Compound	Symmetry	Method	Ambipolar mobility [cm²/(V s)]
Ba2GeSe2S2	Ama2	PBEsol, with HSE06's band energies	19